tetragonal NiTiGeSb [P4/nmm] by r2SCAN+rVV10 => ΔE$_{f}$ -0.4 eV/atom